First-principles data

At the r²SCAN+rVV10 level, Ag1 Cl8 K4 Rb3 in C2/m shows a m*_DOS (electrons) of 0.50 m_e, a conduction band effective density of states N_c at 300 K of 9e+18 cm^-3, a spacing of the two lowest CBs of 1.81 eV, a hole effective mass of 15 m_e, a hole DOS effective mass of 15 m_e and a VB effective density of states at 300 K of 1.5e+21 cm^-3. At the r2SCAN meta-GGA level, Ni5RhSe8 in F-43m shows a net spin moment of 0.04 Bohr magnetons per atom. At the r²SCAN+rVV10 level, K2MgCl4 in I4/mmm shows a formation energy per atom of -2.28 eV per atom. According to r²SCAN+rVV10, silver hydrogen phosphate in P3112 has a formation energy per atom of -1.38 eV per atom. At the r2SCAN meta-GGA level, Mg5 N5 Np1 in C2/m shows a formation energy per atom of -1.07 eV per atom. According to r2SCAN meta-GGA, Cu1 P4 Pd3 Sr2 in P-4m2 (-3% isotropic strain within the (001) plane) has an a of 4.154 Å, a cell length c of 10.12 Å, a theoretical density of 6.488 g/cm³, a ⟨d_NN⟩ of 2.588 Å, a shortest center-to-vertex distance in the P coordination polyhedron of 2.412 Å and a maximum distance from P to its first-shell neighbors of 2.485 Å. At the r2SCAN meta-GGA level, a Pd2 Sn3(0001) slab in P63/mmc (slab thickness = 13.0 Å) shows a specific surface energy of 0.87 J/m^2. At the r²SCAN+rVV10 level, amorphous Ga29As21Ge11Se39 (remark: a learned potential made the glass; this method failed its lab check; its conductivities tend to be low) shows an Allen–Feldman κ at 600 K of 0.238 W/m·K.